DFT results

Crystal, Space group, System, Theory, Result
NdNi₂Si₂, "I4/mmm, #139", -, DFT (PBEsol), ΔE_f -0.87 eV/atom
Ca3FeN3, Cmcm, "(001) surface, 5.0 Å film", DFT (PBEsol), work function Φ 2.74 eV
C12H19Ga, P-1, -, r2SCAN+rVV10, H 1s orbital occupancy per atom 0.7; mean energy of the filled hydrogen 1s states measured from the valence band edge -5.00 eV
Pt3TlAs, P4/nmm, (001) surface, r2SCAN+rVV10, specific surface energy 1.01 J/m^2